Simulation summary

- Sn2CdSrO6 in R3, No. 146: TASK electron band mass 0.27 mₑ
- Zn2BaK2S4 in C2/m, No. 12: r²SCAN+rVV10 electron band mass 0.35 mₑ
- In2CaO4 in I4/mmm, No. 139: SCAN electron band mass 0.23 mₑ
- MoDyB4 in Pbam, No. 55: r2SCAN electron band mass 0.53 mₑ
- TiPdSr2O6 in I4/m, No. 87: r2SCAN electron band mass 0.38 mₑ
- Tl3Ce2PuS6 in C2/m: r²SCAN+rVV10 electron band mass 18.00 mₑ
- PdFeBi2O6 in P21/c, No. 14: r²SCAN+U electron band mass 1.30 mₑ
- VGaO4 in I41/a, No. 88: PBEsol+U electron band mass 1.90 mₑ
- TlC6OF5 in P-1, No. 2: r²SCAN+rVV10 electron band mass 0.71 mₑ
- C6H22Cl7N4Rh in C2/c, No. 15: r²SCAN+rVV10 electron band mass 1.70 mₑ
- BaZrTi2O7 in C2: PBEsol (remark: doubtful: two programs disagree under PBEsol) electron band mass 2.18 mₑ
- C6H12O2 in P-1, No. 2: BLYP+D3 (remark: doubtful) electron band mass 5.32 mₑ
- In4TeS3 in Pm, No. 6: TASK electron band mass 0.34 mₑ
- Li2CaI4 in C2/m: r2SCAN electron band mass 0.82 mₑ
- Zn6MgS7 in R3m, No. 160: PBEsol electron band mass 0.18 mₑ
- RbMoO6I in Pna21, No. 33: r2SCAN electron band mass 3.00 mₑ